Computed values

| Crystal | Space group | Method | Remark | net magnetisation [μB per formula unit] |
|---|---|---|---|---|
| CuCr2O4 | I41/amd | r2SCAN+U+rVV10 | the magnetic order is undecided | 5.00 |